Calculated properties

With HSE06, we obtain for T′-neodymium cuprate (I4/mmm, #139) (remark: 4f moments left out) a μ_spin(Cu) of 0.66 Bohr magnetons. In experiments on it, the ordered moment is 0.46 μB (for Cu, neutron scattering).
Calculations on La4Zn3O9 (Pnma, #62) with r²SCAN yield an effective mass of holes in the a direction of 0.49 m_e and a hole effective mass along [001] of 0.57 m_e.
With r2SCAN+SOC, we obtain for holes in fluorite cadmium fluoride a Seebeck coefficient at 600 K and a carrier concentration of 1e+18 cm⁻³ of 875 uV/K, a Seebeck coefficient at 600 K and a carrier concentration of 1e+19 cm⁻³ of 676 uV/K, a Seebeck coefficient at 600 K and a carrier concentration of 1e+20 cm⁻³ of 478 uV/K and a Seebeck coefficient at 600 K and a carrier concentration of 1e+21 cm⁻³ of 281 uV/K.
Calculations on Na3AsF6 (P21/c) with r²SCAN yield an EFG V_zz (As) of -0.84 ×10²¹ V/m², a η_Q(As) of 0.98, a magnitude of e²qQ/h at the As site of 6.30 MHz and a highest NQR transition frequency for As of 3.62 MHz.
Calculations on CdHg2Zn2Se5 (R3m) with Stillinger-Weber (force field) yield a wavenumber of the lowest-lying optical phonon at the Brillouin zone centre (negative if imaginary) of 30.65 cm⁻¹.
Calculations on La2PtGa2 (C2/m, #12) with r²SCAN yield a mean Bader charge on lanthanum atoms of 1.46 e, a mean Bader charge on platinum atoms of -1.54 e and a mean Bader charge on gallium atoms of -0.69 e.
Calculations on Sc3CuSn3 (C2/m, #12) with r²SCAN (remark: metallic, and in good metals electrons carry most of the heat) yield a ratio of bulk modulus to shear modulus of 2.18, a longitudinal elastic wave velocity (v_l) of 4.62 km/s, a S-wave velocity V_S of 2.47 km/s, an average speed of sound of 2.75 km/s, a Debye temperature θ_D of 294 K and a minimum lattice thermal conductivity of 0.68 W m⁻¹ K⁻¹.
Calculations on GeSe2 (C2221) (on the lattice of SiSe2) with r²SCAN yield a mean nearest-neighbour distance of 2.348 Å and an average distance from the Ge site to its 4 nearest neighbors of 2.359 Å.